First-principles data

GaYO3 (R-3c) was studied in HSE, where its unit cell volume (hexagonal axes, Z = 6) equals 328.0 Å³.

Y2Fe3RhGe4 (P-4m2) was studied in r²SCAN, where its unit cell volume equals 170.0 Å³ and its number of formula units Z equals 1.

Mg4MnTe4S (I-4) was studied in r2SCAN+rVV10, where its unit cell volume (Z = 2) equals 609.4 Å³ and its volume per atom equals 30.47 Å³.

Within r²SCAN, Li2O2 (P-6m2) is found to have a unit cell volume (4 atoms) of 32.68 Å³.

Within GGA-PBEsol, FePdNi (Ama2) is found to have a unit cell volume of 147.4 Å³ and a number of atoms in the cell of 12.

Mn2PbCl6 (P-31m) was studied in HSE, where its unit cell volume equals 235.2 Å³ and its number of atoms in the cell equals 9.

BeMg2N2 (Ibam) was studied in r²SCAN, where its unit cell volume equals 182.8 Å³, its number of formula units Z equals 4 and its volume per atom equals 9.140 Å³.

Within GGA-PBEsol, In4SbAs3 (P-43m) is found to have a unit cell volume (8 atoms) of 238.6 Å³.

Within SevenNet-0 (machine-learned potential), Sr2Zr2O3Te3 (Pmmm) is found to have a unit cell volume (Z = 1) of 251.9 Å³.

Within MACE-MPA-0 (machine-learned potential), YLa2O3 (P-3m1) is found to have a unit cell volume of 95.14 Å³ and a number of atoms in the cell of 6.

Ga20Sn5O39Te (Cm) was studied in r2SCANh, where its unit cell volume (130 atoms) equals 1513 Å³.

AgHgZn2 (Cmcm) was studied in r²SCAN, where its unit cell volume equals 269.4 Å³ and its number of atoms in the cell equals 16.

Within GGA-PBEsol, GaAlAs2 (Cm) is found to have a unit cell volume of 547.3 Å³, a number of formula units Z of 6 and a volume per atom of 22.80 Å³.

Within PW91, Al3In2Sb5 (R3m) is found to have a unit cell volume (hexagonal axes, 30 atoms) of 977.1 Å³.

IrNb2B2 (Pnnm) was studied in GGA-PBE, where its unit cell volume (20 atoms) equals 241.2 Å³ and its volume per atom equals 12.06 Å³.

Within rev-vdW-DF2, Ge2Ga2Se5 (P-3m1) is found to have a unit cell volume (9 atoms) of 199.9 Å³ and a volume per atom of 22.21 Å³.